Simulation summary

| crystal | space group | functional | softest optical mode frequency at q = 0 (negative if unstable) [cm⁻¹] |
|---|---|---|---|
| Mg<sub>5</sub>TiAl<sub>2</sub> | C222, #21 | r2SCAN | 109.2 |
| TaWPd2 | P4mm | r2SCAN | 67.69 |